Computed values

Cu2HgSiSe4 (I-42m) by r2SCAN meta-GGA -> cell volume (Z = 2) 359.7 Å³
Mg7Sn (P-6m2) by PET-MAD-S 1.6 (machine-learned potential) -> cell volume (Z = 1) 181.8 Å³, volume per atom 22.72 Å³
Ba2H3NO6 (No. 189) by DFT (PBEsol) -> cell volume 154.5 Å³, number of atoms in the cell 12, volume per atom 12.88 Å³
CrMo7 (No. 123) by DFT (PBEsol) -> cell volume (8 atoms) 118.5 Å³
CoGeO3 (No. 65) by r2SCAN+U -> cell volume 195.0 Å³, number of formula units Z 4
hexagonal YAlO3 (No. 194) by RPBE -> cell volume 122.7 Å³, number of formula units Z 2
CaZrTi2O7 (No. 2) by HSE06 hybrid DFT -> cell volume (44 atoms) 504.2 Å³
Ti7Cr2Ni9 (No. 147) by DFT (PBE) -> cell volume 236.2 Å³, number of formula units Z 1
CoAuF8 (No. 12) by r2SCAN+U -> cell volume (20 atoms) 262.2 Å³
BaCaZr2O6 (No. 121) by DFT (PBEsol) -> cell volume 274.8 Å³, number of formula units Z 2, volume per atom 13.74 Å³
EuPdP (No. 194) by r2SCAN meta-GGA -> cell volume (6 atoms) 123.7 Å³, volume per atom 20.62 Å³
CaMnCl6 (No. 5) by r2SCAN+U+rVV10 -> cell volume 413.3 Å³, number of formula units Z 2
cubic PbTiO3 (No. 221) by r2SCAN meta-GGA -> cell volume (5 atoms) 61.15 Å³
wurtzite InP by r2SCAN+rVV10 -> cell volume (4 atoms) 102.0 Å³
CuNiO2 (C2/m) by MACE-MPA-0 (machine-learned potential) -> cell volume 79.79 Å³, number of formula units Z 2
Sc3MgAu4 (No. 166) by r2SCAN+rVV10 -> cell volume (hexagonal axes) 448.8 Å³, number of atoms in the cell 24